Computed values

With LDA, we obtain for YCoRuP2 in F222 a volume of the unit cell of 280.1 Å³ and a number of formula units Z of 4.